## Ta4SiSb2 (space group I4/mcm)
r²SCAN results
electrons per atom (filled shells, Sb 5p): 3.5
band centre from the Fermi level (filled shells, Sb 5p): -4.02 eV

## SiBiTe3 (space group R-3, No. 148)
rVV10 results
elastic constant C13: 15.82 GPa
elastic constant C33: 29.79 GPa
elastic constant C44: 12.49 GPa
Poisson's ratio (Hill average): 0.279

## Ni5InTe (space group P4/mmm, No. 123)
r²SCAN results
reflectance (450 nm): 49 %
reflectance (550 nm): 61 %
reflectance (633 nm): 67 %
reflectance (650 nm): 68 %

## α-TiNI, I(N) defect, reservoirs: phases into which the host would decompose
r2SCAN+rVV10 with HSE06 band edges results
remark: further charges may be stable
formation energy with Fermi level in mid gap: 3.36 eV

## Ti3O5(OH)2 (space group C2/m, No. 12), electrons
r2SCAN + SOC results
Seebeck coefficient at 300 K (doping 1e+18 per cm³): -693 μV/K
Seebeck coefficient at 300 K (doping 1e+19 per cm³): -494 μV/K
Seebeck coefficient at 300 K (doping 1e+20 per cm³): -295 μV/K
Seebeck coefficient at 300 K (doping 1e+21 per cm³): -95 μV/K

## HoSCl (space group Pmmn, No. 59)
r2SCAN+rVV10 shifted to the HSE06 gap results
refractive index at 589 nm (along a): 2.16
refractive index at 589 nm (along b): 2.28
refractive index at 589 nm (along c): 2.06

## Sb4O5Cl2 (space group P21/c, No. 14), electrons
HSE06 + SOC results
Seebeck coefficient at 600 K (doping 1e+18 per cm³): -627 μV/K
Seebeck coefficient at 600 K (doping 1e+19 per cm³): -430 μV/K
Seebeck coefficient at 600 K (doping 1e+20 per cm³): -242 μV/K
Seebeck coefficient at 600 K (doping 1e+21 per cm³): -99 μV/K

## Ba8Au3In2 (space group Cmmm, No. 65)
r²SCAN results
field gradient Vzz (In): 2.92 ×10²¹ V/m²
field gradient's asymmetry (In): 0.09
quadrupole coupling size (In): 54.5 MHz
highest NQR line (In): 9.08 MHz

## Y4TiO4Se4 (space group C2/m, No. 12), (001) face, outermost layer O, subsurface 2 Y, from the bulk band edges
r²SCAN results
surface ionization energy: 4.88 eV

## Fm-3m Ag(111) on Cmcm ZrGe2(021)
r2SCAN+rVV10 results
work of separation: 1.82 J/m²
shortest distance across: 2.50 Å
contact potential: -0.178 eV

## K3FeO3 (space group C2/m, No. 12)
r2SCAN+U results
highest phonon frequency: 663 cm-1
highest longitudinal phonon frequency at gamma: 662 cm-1

## Ag2BeSnTe4 (space group I-42m, No. 121)
Boltzmann equation in r2SCAN+rVV10 results
remark: without scattering by electrons
ratio of the best direction's lattice thermal conductivity to the worst's at 300 K by the Boltzmann equation in r2SCAN: 1.47
lattice thermal conductivity in its worst direction at 300 K by the Boltzmann equation in r2SCAN: 1.49 W/(m K)
mean lattice thermal conductivity in r2SCAN with dispersion forces at 300 K: 1.96 W/(m K)

## Y8InS4 (space group I4/m, No. 87)
anisotropic Eliashberg theory in r2SCAN results
superconducting temperature by anisotropic Eliashberg theory in r2SCAN, with any correction for spin-orbit coupling: 0.0 K

## MnGa2I2Cl6 (space group C2/m)
r2SCAN+U+rVV10 results
electron mass (at 17° from the normal to the bc plane): 0.36 m_e
electron mass (at 17° from c): 0.89 m_e
electron mass (along b): 0.98 m_e

## Sr2FePtO6 (space group P21/c, No. 14)
r2SCAN+U results
remark: without LO-TO splitting
highest zone-center phonon frequency: 727 cm⁻¹

## Bi2CrS4 (space group P21/m, No. 11)
r2SCAN+rVV10 results
density: 6.24 g/cm³
energy above competing phases: 52 meV/atom
cohesive energy: 3.62 eV/atom
states at Fermi level: 0.06 per eV per atom

## YSc2In2N5 (space group R-3m, No. 166)
PBEsol results
remark: without LO-TO splitting
highest zone-center phonon frequency: 598 cm⁻¹

## Ag6TaNbS8 (space group P-4m2, No. 115)
r2SCAN+rVV10 and r2SCAN results
hole Frohlich coupling: 0.265
hole polaron binding: 11 meV
hole polaron mass: 0.85 m_e
mean longitudinal polar phonon: 40 meV

## α-quartz SiO2 (space group P3221), Mg on Si's site next to interstitial H
HSE06 results
remark: the host may rearrange around Mg_Si(0)
binding energy (positive if they attract) (between neutral defects): 5.84 eV

## Y5Ge3 (space group P63/mcm, No. 193), (10-11) face
r²SCAN results
work function: 3.09 eV

## La2HfIr4Ge3 (space group P-4m2)
r²SCAN results
mean interband ε2 from 800 to 2500 nm: 26

## NaFeMo2O8 (space group C2/c, No. 15), (100) face, outermost layer O, subsurface MoO and O, from the bulk band edges
r2SCAN+U results
surface electron affinity: 6.88 eV

## Y5Si3 in contact with Si(111), with P segregated at the interface
r²SCAN results
interface energy: -0.28 J/m²

## AgTiF6 (space group P-1, No. 2)
r²SCAN results
mean phonon frequency (Ag): 143 cm-1
mean phonon frequency (Ti): 345 cm-1
mean phonon frequency (F): 283 cm-1